* CaPbTe2 (calcium lead telluride) (space group R-3m, no. 166): r2SCAN ΔHf -1.2 eV per atom
* EuAuGe (europium gold germanide) (space group Imm2, no. 44): r2SCAN ΔHf -0.8 eV per atom
* Pd2AuCuSn4 intermetallic (space group P-3m1, no. 164): r2SCAN ΔHf -0.3 eV per atom
* Na6NiBr6Cl2 (space group Fm-3m, no. 225): r²SCAN+U+rVV10 ΔHf -1.6 eV per atom
* BaNd2FeS5 (barium neodymium iron sulfide) (space group I4/mcm, no. 140): r2SCAN ΔHf -2.0 eV per atom
* K2PbInBr5 (potassium lead indium bromide) (space group Cmc21, no. 36): r²SCAN+rVV10 ΔHf -1.3 eV per atom
* yttrium tungstate (Y2W3O12) (space group P-1, no. 2): r²SCAN0 ΔHf -2.8 eV per atom [expt.: Y2W3O12 (Pbcn): formation enthalpy -4740 kJ/mol]
* BeZnBr4 (beryllium zinc bromide) (space group I222, no. 23): r²SCAN+D3(BJ) ΔHf -1.2 eV per atom
* CuAg2Sn (space group I4/mmm): TM ΔHf 0.0 eV per atom
* C42H24N4 (space group P-1, no. 2): r²SCAN+rVV10 ΔHf 0.1 eV per atom
* NbCoRuSn intermetallic (space group F-43m, no. 216): r2SCAN ΔHf -0.3 eV per atom
* Pd2Pb3 intermetallic (space group P63/mmc, no. 194): HSE06 ΔHf -0.3 eV per atom